Simulation summary

Fe2O(O2)2 (space group I422) was studied in r2SCAN+U with spin-orbit coupling, where its canting angle equals 0.34 ° and its weak moment per magnetic atom equals 0.028 μB.